First-principles data

ZrNbRe2 (C2/m) / GGA-PBEsol / cell volume: 131.4 Å³ / number of formula units Z: 2 / volume per atom: 16.42 Å³
Au₂CuGe₄ (R3̄m) / HSE / unit cell volume (hexagonal axes, Z = 3): 395.4 Å³
erbium niobate (I4̄m2) / GGA-PBEsol / unit cell volume (12 atoms): 172.3 Å³
Ti₃Zn (P6₃/mmc) / r²SCAN / conventional cell volume (8 atoms): 128.9 Å³
NaZr₂AsTe₂ (R3̄m) / r2SCAN+rVV10 / cell volume V (hexagonal axes): 448.2 Å³ / number of formula units Z: 3
C₂₆H₃₆N₂O₁₀Zn (C2) / r2SCAN+rVV10 / unit-cell volume: 1350 Å³ / number of atoms in the cell: 150 / volume per atom: 9.000 Å³
CaCrO3 (Pnma) / r2SCAN+U / cell volume V (20 atoms): 209.8 Å³
Cs2WO2S2 (C2/c) / GGA-PBEsol / conventional cell volume: 795.2 Å³ / number of atoms in the cell: 28 / volume per atom: 28.40 Å³
HfSeTe (P2₁/m) / rev-vdW-DF2 / unit cell volume: 167.4 Å³ / number of atoms in the cell: 6
CaMnIrO₆ (Fdd2) / r²SCAN / cell volume V: 884.2 Å³ / number of atoms in the cell: 72
Hg₂AsBr (P3m1) / GGA-PBE / cell volume (Z = 1): 136.7 Å³
A15 vanadium-gallium / rev-vdW-DF2 / volume of the unit cell: 107.3 Å³ / number of atoms in the cell: 8
indium(III) arsenide (P4₂/mnm) / r²SCAN / volume of the conventional unit cell: 240.4 Å³ / number of atoms in the cell: 8
AgAl₅ (P2/m) / PBE+D3 / unit-cell volume (6 atoms): 97.00 Å³
KAlSeS (C2) / GGA-PBEsol / unit cell volume (16 atoms): 444.8 Å³
NiTa2F12 (P-1) / r2SCAN+rVV10 / unit-cell volume (15 atoms): 193.3 Å³ / volume per atom: 12.89 Å³
Mg₂CuGaS₄ (I4̄2m) / GGA-PBEsol / unit cell volume (Z = 2): 325.2 Å³ / volume per atom: 20.32 Å³
K2LiNiH6 (Fm-3m) / GGA-PBE / unit cell volume: 470.0 Å³ / number of atoms in the cell: 40
WNi₃ (R3̄m) / MACE-MPA-0 (machine-learned potential) / conventional cell volume (hexagonal axes): 143.9 Å³ / number of atoms in the cell: 12
Bi3GeS6 (Cmc21) / r2SCAN+rVV10 / unit cell volume: 1001 Å³ / number of atoms in the cell: 40
CaHfO3 (I4/mcm) / r²SCAN / volume of the unit cell (20 atoms): 258.8 Å³
aluminum monoselenide (P6₃/mmc) / DFT-LDA / unit cell volume: 92.26 Å³ / number of atoms in the cell: 4 / volume per atom: 23.06 Å³
Hg₂SiO₄ (Fddd) / r2SCAN+D4 / volume of the conventional unit cell: 783.4 Å³ / number of atoms in the cell: 56
Nb₃W₇ (C2/m) / r²SCAN / volume of the conventional unit cell (Z = 2): 329.3 Å³